Simulation summary

| Formula | Space group | Functional | Result |
|---|---|---|---|
| BaCuSe₂ | P4/nmm, No. 129 | r²SCAN | unit-cell volume (8 atoms) 197.1 Å³ |
| La₃Rh₄Si₂ | C2/m, No. 12 | r²SCAN | volume of the unit cell (18 atoms) 381.1 Å³ |